Task: estimate the r²SCAN result for Sr3YSn12 (P4/mmm, #123).
Answer: E_above_hull 78 meV per atom, E_coh 3.42 eV per atom, electronic density of states at the Fermi level N(EF) 0.40 per eV per atom, bare electronic specific heat coefficient γ 15.2 mJ/(mol K²), mass per unit volume 6.64 g/cm3 and formation energy E_f calculated with spin–orbit coupling (SOC) -0.381 eV per atom